Formula  Space group  Case  Method  Remark  Result
ScAlTeO6  P-31c  -  DFT-r2SCAN  -  E_form -2.51 eV atom⁻¹
Ti3Sn7O20  Cmmm, no. 65  H_i center  DD-RSH-CAM  further charges may be stable  (+/0) level relative to the valence band maximum 3.75 eV; (+/0) level's depth below the conduction band minimum 1.35 eV